First-principles data

trigonal Ca(SCN)$_{2}$·4H$_{2}$O (space group P3$_{2}$21) by r²SCAN+rVV10 -> nitrogen electric field gradient (V$_{zz}$) -4.69 ×10²¹ V/m², η$_{Q}$(N) 0.11, absolute value of eQV_zz/h at the nitrogen nucleus 2.32 MHz, highest N NQR frequency 1.80 MHz, sulfur electric field gradient (V$_{zz}$) 21.8 ×10²¹ V/m², η$_{Q}$(S) 0.04